| crystal | symmetry | system | functional | remark | result |
|---|---|---|---|---|---|
| TiIrAl | P6_3/mmc | - | DFT (r2SCAN) | - | sizes of spin moments (with spin-orbit coupling, Ti) 0.37 μB; net spin moment (with spin-orbit coupling) 0.44 μB per formula unit |
| Ba5Mg4In4 | I4/m | - | DFT (r2SCAN) | elastically unstable | elastic constant (C16) 6.0 GPa |
| Sn2SeTe | - | sheet, -1.2% biaxial strain in its plane | hybrid DFT (HSE06) | - | mean distance to the nearest neighbour 2.815 Å; height between the outermost atoms 9.293 Å; shortest distance from Se to its first shell of neighbours 2.736 Å; longest distance from Se to its first shell of neighbours 2.838 Å |
| Cu2NiF6 | C2/m | - | r²SCAN+U | - | quadrupole coupling size (Ni) 17.5 MHz; highest NQR line (Ni) 8.73 MHz |
| RaTi(PO4)2 | C2/m | - | DFT (r2SCAN) | - | electron mass (along b) 1.1 m_e; electron mass (at 3° from [10−1]) 17 m_e; electron mass (along [101]) 19 m_e |
| ScTiOsO6 | P4_2nm | - | r²SCAN+U | - | net moment 0.00 μB per atom |
| TlAlTe2 | C2/m | - | hybrid DFT (HSE06) | - | calculated band gap 1.22 eV |
| PaReAl2 | P2_1/m | - | DFT (r2SCAN) | - | states at the Fermi level per eV per atom of its element (Pa 6d) 0.45; states at the Fermi level per eV per atom of its element (Pa 5f) 1.00; states at the Fermi level per eV per atom of its element (Re 5d) 0.41; states at the Fermi level per eV per atom of its element (Al 3p) 0.17 |
| K2Hg2Te2Se | C2/m | - | r²SCAN+rVV10 | - | electron mass (along b) 0.16 m_e; electron mass (normal to the bc plane) 0.22 m_e; electron mass (along c) 2.4 m_e |
| AgCu2PS4 | Pmn2_1 | vanadium incorporated on the Cu sublattice, at the chemical potential limit most favorable to the defect | r²SCAN with HSE06 band edges | - | formation energy with Fermi level at valence band top (charge +2) 0.94 eV; formation energy with Fermi level at valence band top (charge +1) 1.36 eV; formation energy with Fermi level at valence band top (charge 0) 2.84 eV; formation energy with Fermi level at valence band top (charge -1) 4.83 eV; formation energy with Fermi level at valence band top (charge -2) 6.49 eV; formation energy with Fermi level at valence band top (charge -3) 8.80 eV |
| Cd4ZnSe5 | R3m | - | hybrid DFT (HSE06) | - | volume 27.8 Å³ per atom |
| Y4MnS7 | Cm | - | hybrid DFT (HSE06) | - | calculated band gap 1.82 eV |